Calculations on P2Se3 (P-3m1, No. 164) with rev-vdW-DF2 yield a unit cell volume (5 atoms) of 106.9 Å³.
With PET-OMat-S+D3(BJ) (machine-learned potential), we obtain for hexagonal WSi2 (P6422, No. 181) a cell volume (Z = 3) of 118.8 Å³ and a volume per atom of 13.20 Å³.
Calculations on CuGeO3 (P21/c, No. 14) with r2SCAN+U yield a unit-cell volume of 204.6 Å³, a number of formula units Z of 4 and a volume per atom of 10.23 Å³.
With GGA-PBE, we obtain for InAl5Sb6 (Cm, No. 8) a cell volume V of 748.2 Å³, a number of formula units Z of 2 and a volume per atom of 31.18 Å³.